Task: estimate the r2SCAN result for MgPd₂Si in Cmcm.
Answer: red-green coordinate a* minus yellow-blue coordinate b* -4.3